Calculated properties

compound & symmetry & functional & remark & result \\
\hline
Ba₈Ni₃Pt & R-3m, No. 166 & DFT-PBEsol & - & cell volume V (hexagonal axes) 1451 Å³; number of formula units Z 3; volume per atom 40.30 Å³ \\
Na₃PS₂Se₂ & P2₁, No. 4 & vdW-DF2 & - & volume of the conventional unit cell 397.1 Å³; number of formula units Z 2; volume per atom 24.82 Å³ \\
ordered Mg₀.₅Zn₀.₅Sn₂O₅ & Amm2, No. 38 & SevenNet-0 (machine-learned potential) & - & volume of the conventional unit cell (32 atoms) 434.9 Å³; volume per atom 13.59 Å³ \\
B₂AlAsSb₂ & P3m1, No. 156 & SevenNet-l3i5 (machine-learned potential) & - & cell volume V (Z = 1) 118.5 Å³ \\
Mn4FePtNi4 & P4mm & PET-OMat-S (machine-learned potential) & doubtful: it relaxed to a cell whose proportions differ from the given one's by over 8% & conventional cell volume (Z = 1) 126.7 Å³ \\
vimsite (CaH₄B₂O₆) & - & r²SCAN+rVV10 & - & unit-cell volume 415.5 Å³; number of formula units Z 4; volume per atom 7.990 Å³ \\
Sr₂Pd₂Ag & C2/c, No. 15 & HSE12 & - & cell volume V 499.1 Å³; number of formula units Z 4; volume per atom 24.96 Å³ \\
AgCdSeF & P4/nmm, No. 129 & TM & - & unit cell volume (8 atoms) 137.4 Å³; volume per atom 17.18 Å³ \\
Cu₂GaBTe₄ & I-4, No. 82 & DFT-PBEsol & - & unit cell volume (16 atoms) 383.7 Å³; volume per atom 23.98 Å³ \\
CaNbVO6 & Cm & DFT (r2SCAN) & - & unit cell volume (18 atoms) 234.0 Å³ \\
Li₉Hg & R-3m, No. 166 & DFT-PBEsol & - & volume of the conventional unit cell (hexagonal axes) 555.6 Å³; number of atoms in the cell 30 \\
BaSrLi & I4mm, No. 107 & PET-MAD-S 1.6 (machine-learned potential) & - & cell volume 282.3 Å³; number of atoms in the cell 6 \\
SrNi₂Ge₂ & I4/mmm, No. 139 & AM05 & - & volume of the conventional unit cell (10 atoms) 173.9 Å³ \\
AlB2-type MgB₂ & - & DFT (LDA) & - & unit cell volume (Z = 1) 27.56 Å³; volume per atom 9.188 Å³ \\
AgSc2In & P4/mmm & DFT-PBEsol & - & unit cell volume (Z = 1) 82.61 Å³; volume per atom 20.65 Å³ \\
orthorhombic GeS & Pnma & vdW-DF-C09 & - & unit cell volume (8 atoms) 161.1 Å³ \\
ordered SrScIn₀.₅Ga₀.₅ & Imma, No. 74 & DFT-PBEsol & - & cell volume V 707.2 Å³; number of atoms in the cell 24 \\
CsRbZnI₄ & P2₁/m, No. 11 & r²SCAN+rVV10 & - & cell volume V 607.2 Å³; number of atoms in the cell 14 \\
LiRuF₆ & R-3, No. 148 & DFT-PBEsol & - & unit-cell volume (hexagonal axes) 318.2 Å³; number of formula units Z 3 \\
Ba₂AuBi & Fm-3m, No. 225 & DFT (LDA) & - & conventional cell volume (Z = 4) 534.6 Å³ \\
Mg₂ZrN₂ & P-3m1, No. 164 & DFT-PBEsol & - & cell volume V (Z = 1) 67.50 Å³; volume per atom 13.50 Å³ \\
CsK₂Ag₃C₆ & C2/m, No. 12 & DFT (r2SCAN) & - & conventional cell volume (24 atoms) 633.5 Å³; volume per atom 26.39 Å³ \\
WMoIr₃Al₇ & P312, No. 149 & MACE-MPA-0 (machine-learned potential) & - & unit-cell volume (12 atoms) 176.1 Å³; volume per atom 14.68 Å³ \\
Ir₃CuAl₄ & P4/mmm, No. 123 & DFT (r2SCAN) & - & unit cell volume (Z = 1) 106.2 Å³ \\
MgCd3Pt4In4 & P-43m & PET-OMAD-S (machine-learned potential) & - & volume of the conventional unit cell 255.3 Å³; number of atoms in the cell 12; volume per atom 21.28 Å³ \\
Mg₂NiAu & Fm-3m, No. 225 & DFT-PBEsol & - & volume of the conventional unit cell 247.1 Å³; number of formula units Z 4; volume per atom 15.44 Å³ \\
Y₂CH & R-3m, No. 166 & DFT (r2SCAN) & - & unit cell volume (hexagonal axes, 12 atoms) 194.6 Å³; volume per atom 16.22 Å³ \\
Pt₃Ag₂Cu & P-3m1, No. 164 & DFT (r2SCAN) & - & volume of the unit cell 91.29 Å³; number of atoms in the cell 6 \\
Ti₂N & P-3m1, No. 164 & HSEsol & - & volume of the conventional unit cell (Z = 1) 35.70 Å³ \\
C₁₀H₁₉N₂O₅P & P-1, No. 2 & r²SCAN+rVV10 & - & unit cell volume 606.1 Å³; number of formula units Z 2 \\
Zn₉Ge₈Ta₂O₃₀ & R3, No. 146 & DFT (r2SCAN) & - & unit cell volume (hexagonal axes) 1480 Å³; number of formula units Z 3; volume per atom 10.07 Å³ \\
Na₄PaNp₃N₈ & R-3m, No. 166 & DFT (r2SCAN) & - & cell volume (hexagonal axes) 719.0 Å³; number of formula units Z 3; volume per atom 14.98 Å³ \\